Formula; Symmetry; Theory; Remark; Result
CoSeO₄·5H₂O; P1̄; r2SCAN+U+rVV10; -; unit cell volume (Z = 2) 369.2 Å³
ZnNiMnO₄; Imma; PBE; -; unit cell volume (Z = 4) 289.8 Å³
braunite (Mn₇SiO₁₂); -; SCAN; -; unit cell volume (160 atoms) 1658 Å³
Sn₄SSeTe₂; R3̄m; r2SCAN; -; unit cell volume (hexagonal axes, 24 atoms) 693.7 Å³
AgCu; Cmmm; EAM (force field); -; "unit cell volume 232.2 Å³; number of formula units Z 8"
TiCu₄Al₃; P4/mmm; PET-OMat-S (machine-learned potential); doubtful: it relaxed to a cell whose proportions differ from the given one's by over 8%; "unit cell volume 109.0 Å³; number of formula units Z 1"
PtIBrCl; C2; r2SCAN; -; "unit cell volume 955.3 Å³; number of formula units Z 8"
AuPS₂; Pm; optB86b-vdW; -; unit cell volume (Z = 1) 87.55 Å³
Li₃FeB₃O₇; P1̄; PBE+U; -; "unit cell volume 280.3 Å³; number of atoms in the cell 28"
LaZnAsSe; R-3m; r2SCAN+rVV10; -; "unit cell volume (hexagonal axes) 636.0 Å³; number of formula units Z 6"
Sc₂N; R3̄m; PET-OMat-S (machine-learned potential); -; "unit cell volume (hexagonal axes) 145.3 Å³; number of formula units Z 3; volume per atom 16.15 Å³"
RuGa2; Fddd; r2SCAN; -; "unit cell volume 336.2 Å³; number of atoms in the cell 24; volume per atom 14.01 Å³"